compound  symmetry  case  theory  remark  result
NiVC  P6̄2m  -  SevenNet-l3i5 (machine-learned potential)  doubtful: it relaxed to a cell whose proportions differ from the given one's by over 8%  formation energy from the elements -0.11 eV atom⁻¹
PtBaP₂O₇  Pnma  -  r²SCAN  -  calculated smallest direct band-gap energy Eg,dir 1.28 eV; calculated fundamental gap including spin–orbit effects 1.27 eV
AsN₂Se₂  C2/m  -  r2SCAN+rVV10  -  plasma frequency ωp 2.99 eV; Fermi velocity vF (rms) 4.37 ×10⁵ m/s; bulk resistivity × electron mean free path 29.4 ×10⁻¹⁶ Ω m²; smallest principal plasma frequency 0.14 eV; max. plasma freq. 3.75 eV; ρ0λ along the best axis 18.4 ×10⁻¹⁶ Ω m²
Cr₂Na₃SbTe₆  C2/m  -  HSE  -  calculated VBM–CBM gap 0.60 eV
Ni₂Zr₃  P4/mbm  -  r²SCAN  -  small-sphere absorption in water over the 400–700 nm range 16 μm²/μm³; small-sphere absorption in water over the 700–1350 nm range 4.0 μm²/μm³
Ca₅Li₂Si₄S₈  P3̄m1  -  r2SCAN+rVV10 with independent particles and HSE06's gap  -  spread in the absorption edge across light polarizations 1.95 eV; electronic contribution to the relative permittivity at the independent-particle level 5.73; photovoltaic efficiency limit for an absorber thickness of 500 nm 27.2 %; α(589 nm) 2.46 per μm
Nb2VSe4  C2/m  (010) surface, 6.9 Å film  DFT-LDA  not the ground state  work function Φ 4.73 eV
Al6Sb5As  Cm  -  PET-MAD-S 1.6 (machine-learned potential)  -  bulk modulus B 53 GPa
C20H16N2O8  P-1  -  r2SCAN+rVV10 shifted to the HSE06 gap  -  static refractive index n(0) 1.86; electronic dielectric constant 3.46; RI at 589 nm 1.98; long-wavelength refractive-index anisotropy 0.434; birefringence Δn at 589 nm 0.593; Abbe no. 6.4
chalcopyrite silver aluminum selenide  -  -  r²SCAN  -  static relative permittivity 8.4
BaSnO₃/SrZrO₃ interface (substrate: PbHfO₃(001))  -  -  a dielectric-dependent hybrid + spin-orbit coupling  this method failed a lab check: barrier for electrons  conduction band offset of the second layer with respect to the first layer 2.82 eV
LaY3S6  P21/m  neutral Y vacancy, site 2e at 0.44 0.25 0.33, Y-rich  r²SCAN  -  formation energy 8.78 eV
Ir₅WTa₄  P4/mmm  -  r²SCAN  -  electronic DOS at the Fermi energy 0.67 per eV per atom
FeZr4S8  C2/m  -  r²SCAN  -  mean Bader charge on iron atoms 0.97 e; mean Bader charge on zirconium atoms 2.07 e; mean Bader charge on sulfur atoms -1.16 e
Sn₂PaK₃S₆  C2/m  -  r2SCAN+rVV10 shifted to the HSE06 gap  -  static refractive index n(0) 2.48; electronic dielectric constant 6.13; RI at 589 nm 2.69; long-wavelength refractive-index anisotropy 0.328; birefringence Δn at 589 nm 0.460; direct absorption edge (α = 1 μm⁻¹) 2.60 eV
Au₃SrBa₂  P3̄m1  -  r²SCAN  -  mean atomic volume 30.4 Å3/atom